DFT results

When Mn3TeO8 (P2) is calculated with r²SCAN, the heat of formation is -1.8 eV atom⁻¹. When InPt2Mg8 (No. 12) is calculated with r²SCAN, the absorption cross section per particle volume (C_abs/V) for a small sphere immersed in water, 400 to 700 nm is 13 μm²/μm³ and the absorption cross section per particle volume (C_abs/V) for a small sphere immersed in water, 700 to 1350 nm is 2.7 μm²/μm³. When Co4Y2Si3P (No. 99) (uniaxial strain ∥ [110]: -2%) is calculated with PBEsol+DMFT, the maximum long-time d-shell magnetic moment in the paramagnetic phase is 0.266 μB, the largest unscreened (instantaneous) d-shell local moment is 1.380 μB and the effective mass enhancement is 1.380. When Nb3SbTe3 (No. 176) is calculated with r²SCAN+rVV10, the density of states at the Fermi energy including spin-orbit interaction is 0.32 per eV per atom. We ran r²SCAN+rVV10 on ScMgKS3 (No. 11) and found that its electric field gradient Vzz at K is -0.55 ×10²¹ V/m², its ηQ(K) is 0.59, its magnitude of e²qQ/h at the K site is 0.805 MHz, its highest nuclear quadrupole resonance frequency of potassium is 0.425 MHz, its electric field gradient Vzz at Mg is 1.03 ×10²¹ V/m² and its ηQ(Mg) is 0.50. When GaFe5P (No. 123) is calculated with r²SCAN, the mean net atomic charge of Fe from Bader analysis is 0.21 e, the mean net atomic charge of Ga from Bader analysis is -0.09 e and the mean net atomic charge of P from Bader analysis is -0.98 e. We ran r²SCAN on AgPtAsS2 (Cmc21) and found that its C11 is 151 GPa, its C12 is 84.7 GPa, its C13 is 54.2 GPa, its C22 is 153 GPa, its C23 is 66.7 GPa and its C33 is 205 GPa. When Rh2CoSeS3 (No. 166) is calculated with HSE (remark: doubtful: it includes the strain energy of another functional's geometry), the heat of formation is -0.4 eV atom⁻¹. When CoFCl (No. 11) is calculated with DFT-LDA, the largest atomic spin magnetic moment is 2.537 μB. When P6/mmm YCo5(10-10) on I41/amd YSi2(101) is calculated with r²SCAN+rVV10, the work of separation is 3.51 J/m^2, the minimum atom–atom distance between film and substrate is 2.21 Å and the contact potential difference Φ(YCo5) − Φ(YSi2) is 0.17 eV. We ran r²SCAN+rVV10 on C8H12Br2N5ORe (No. 2) and found that its calculated smallest direct gap is 2.30 eV and its bandgap calculated with spin–orbit coupling (SOC) is 2.20 eV. We ran GGA-PBEsol on Al4Ir5Hf (No. 123) and found that its second-order elastic constant C33 is 400.1 GPa, its second-order elastic constant C44 is 121.5 GPa, its Poisson's ratio (Voigt–Reuss–Hill average) is 0.282, its polycrystalline longitudinal sound velocity is 5.262 km s⁻¹, its isotropic aggregate VS is 2.898 km s⁻¹ and its Debye temperature ΘD from the average sound velocity is 398.4 K. When the Mo/Ge(110) metal-semiconductor junction is calculated with r²SCAN, the interface energy E_int is 1.27 J/m^2. We ran r²SCAN on AgCa2Sr (No. 62) and found that its Sr 4d PDOS at EF (states/eV/Sr atom) is 0.81, its Ca 3d PDOS at EF (states/eV/Ca atom) is 0.54 and its Ag 4d PDOS at EF (states/eV/Ag atom) is 0.022. We ran r²SCAN on RhNi4 (No. 139) and found that its cell volume per atom is 11 A^3/atom. When As on Si's site in BaSi2O5 (C2/c) (site 8f at 0.07 0.11 0.77) is calculated with HSE, the trap level Et − Ev (+1/−1) is 3.64 eV, the trap depth Ec − Et (+1/−1) is 2.93 eV, the trap level Et − Ev (−1/−3) is 6.24 eV and the trap depth Ec − Et (−1/−3) is 0.33 eV.